Calculated properties

Compound  Space group  Method  Result
CeCuS<sub>2</sub>  #14  r2SCAN  d<sub>NN</sub>(Cu–S) 2.32 angstrom; d<sub>NN</sub>(Ce–S) 2.84 angstrom
orthorhombic AgSCN  Pnnm  r2SCAN  max. polar LO freq. 2179 cm^-1
Na<sub>3</sub>LiWO<sub>5</sub>  #2  r2SCAN  Fröhlich coupling constant α for electrons 8.11; mean energy of the longitudinal polar phonons 69 meV
Ga<sub>4</sub>Al<sub>2</sub>P<sub>4</sub>S<sub>3</sub>  #44  r2SCANh  calculated E<sub>gap</sub> 2.69 eV